Calculated properties

formula; space group; case; functional; remark; result
delta-WO3; -; N dopant on an O site (N_O), on the 2i (0.22, 0.03, 1.01) site; r2SCAN with HSE06 band edges; -; "unpaired electrons (charge +1) 2; unpaired electrons (charge -1) 0.00"
monoclinic Mn2F3I; Cm; -; HSE06+D3; not the ground state; mean distance from the Mn site to its 3 nearest neighbours 2.007 Å
monoclinic NiS6F2 (1 1 -1); C2/m; terminated by 2 S, with F beneath, from the bulk band edges; HSE06 hybrid DFT; -; surface ionization energy 6.28 eV
tetragonal VAu2Zn; P4/mmm; -; r2SCAN meta-GGA; metallic, and in good metals electrons carry most of the heat; "bulk over shear modulus 2.89; longitudinal sound speed 3.90 km/s; transverse sound speed 1.90 km/s; mean sound speed 2.13 km/s; Debye temperature 252 K; minimum lattice thermal conductivity 0.68 W/(m K)"
P63/mmc Hf2S(0001) on Ia-3 Y2O3(110); -; -; r2SCAN+rVV10; this method failed a lab check: work of separation; work of separation 1.76 J/m²
Fe2GaC; P-6m2; -3% biaxial strain in the (10-10) plane; HSE06 hybrid DFT; -; theoretical band gap 0.00 eV
rhombohedral Sr3Rh2 (0001); R-3; -; RPBE; -; adsorption energy of whole N2 in RPBE -1.22 eV
cubic In4SbTe3 (2 1 0); Pm-3m; -; r2SCAN+rVV10; -; surface energy 0.54 J/m²
tetragonal La2Rh2Sb; P4/mbm; -; r2SCAN meta-GGA; -; "states at the Fermi level per eV per atom of its element (La 5d) 0.45; states at the Fermi level per eV per atom of its element (La 4f) 0.089; states at the Fermi level per eV per atom of its element (Rh 4d) 0.48; states at the Fermi level per eV per atom of its element (Sb 5s) 0.034; states at the Fermi level per eV per atom of its element (Sb 5p) 0.65"
tetragonal ZrAuSn2; P4/mmm; -; PET-MAD-S 1.6 (machine-learned potential); -; "shear modulus (Hill average) 37.29 GPa; Young's modulus (Hill average) 98.69 GPa; elastic constant C11 124.0 GPa; elastic constant C12 96.19 GPa; elastic constant C13 61.73 GPa; elastic constant C33 151.0 GPa"
RbKAuAs; Ama2; -; r2SCAN meta-GGA; -; lowest optical phonon at the zone centre (negative if imaginary) 42.22 cm⁻¹
Zr2I5Br; Amm2; -; rVV10; -; bulk modulus 17 GPa
Zr3ON; C2/m; -; r2SCAN meta-GGA; -; "density 6.98 g/cm³; cohesive energy 6.81 eV/atom; states at Fermi level 0.429 per eV per atom"
Ba3BiP; P21/c; -; r2SCAN+rVV10; -; "hole mass (along c) 1.5 m_e; hole mass (along b) 1.6 m_e; hole mass (normal to the bc plane) 4.5 m_e"
triclinic Lu2B4O9; P-1; -; r2SCAN meta-GGA; -; "density 6.66 g/cm³; energy above competing phases 26 meV/atom; cohesive energy 6.95 eV/atom"
SrYMnS4; P-1; -; r2SCAN meta-GGA; -; "energy above hull 86 meV/atom; cohesive energy 4.82 eV/atom; density 3.65 g/cm³"
monoclinic Ag2Sn3Se4 (0 0 1); C2/m; Ag-terminated, with Se beneath; r2SCAN+rVV10; -; outer atoms move out from slab middle (Ag) -0.46 Å
triclinic Pb3Sn3Se2S4; P1; -; DFT-LDA; doubtful: it includes the strain energy of another functional's geometry; energy of mixing from PbSnSe2 and PbSnS2 in the R3m structure 4.732 meV/atom
orthorhombic CsIn3F10; Pmma; -; r2SCAN shifted to the HSE06 gap; -; "refractive index at 589 nm (along a) 1.50; refractive index at 589 nm (along b) 1.52; refractive index at 589 nm (along c) 1.51"
BaCu2Zn9; I41/amd; -; r2SCAN meta-GGA; -; "quadrupole coupling size (Cu) 12.7 MHz; highest NQR line (Cu) 6.57 MHz"
tetragonal Lu5Ge3O; I4/mcm; -; r2SCAN meta-GGA; -; net magnetic moment 0.11 μB per atom
tetragonal K2MgCdP2; P-4m2; -; r2SCAN meta-GGA; -; "lowest optical phonon at the zone centre (negative if imaginary) 97.53 cm⁻¹; mean lattice thermal conductivity at 300 K 2.964 W/(m K); lattice thermal conductivity across the c axis at 300 K 3.720 W/(m K); lattice thermal conductivity along the c axis at 300 K 1.451 W/(m K); mean lattice thermal conductivity at 300 K with a single isotope of each element 2.996 W/(m K)"
BaCu2SiS4; I222; holes; HSE06 with spin–orbit coupling; -; "Seebeck coefficient at 300 K (doping 1e+18 per cm³) 425 μV/K; Seebeck coefficient at 300 K (doping 1e+19 per cm³) 233 μV/K; Seebeck coefficient at 300 K (doping 1e+20 per cm³) 81 μV/K; Seebeck coefficient at 300 K (doping 1e+21 per cm³) 19 μV/K"
Sr2MnTiO6; Fm-3m; -; r2SCAN+U; -; "mean on site force constant (Sr) 112 N/m; mean on site force constant (Mn) 427 N/m; mean on site force constant (Ti) 311 N/m; mean on site force constant (O) 187 N/m"
monoclinic SnAsN; P21/c; -; r2SCAN+rVV10; -; "field gradient Vzz (Sn) -0.50 ×10²¹ V/m²; field gradient's asymmetry (Sn) 0.70; field gradient Vzz (As) -9.84 ×10²¹ V/m²; field gradient's asymmetry (As) 0.03; quadrupole coupling size (As) 74.0 MHz; highest NQR line (As) 37.0 MHz"
tetragonal ordered Mg0.5Zn0.5Se; P-4m2; -; DD-r2SCANH with spin-orbit coupling; -; theoretical band gap 3.46 eV
triclinic C20H24Cl6Sn2; P-1; -; r2SCAN+rVV10; -; "mean Bader charge (Sn) 1.86 e; mean Bader charge (C) -0.06 e; mean Bader charge (H) 0.04 e; mean Bader charge (Cl) -0.57 e"
tetragonal MnCoSi4; P4/mmm; keeping the MnOsSi4 lattice; TASK; -; theoretical band gap 0.00 eV
rhombohedral Y8As4PSe3; R-3m; -; r2SCAN meta-GGA; -; "permittivity at 633 nm (ε1) 6.5; permittivity at 633 nm (ε2) 3.0"
tetragonal CuCo2F6; P42/mnm; -; r2SCAN+U; -; theoretical least direct gap 0.99 eV
trigonal (NH4)2ReF6; P-3m1; -; r2SCAN+rVV10; -; "nearest neighbours (N–H) 1.02 Å; nearest neighbours (Re–F) 1.96 Å"
rhombohedral Ca2YBiO6; R3; -; r2SCAN meta-GGA; -; "powder d 6.24 pm/V; largest d with pump and harmonic polarised alike 9.09 pm/V; Miller ratio 0.201 pm/V"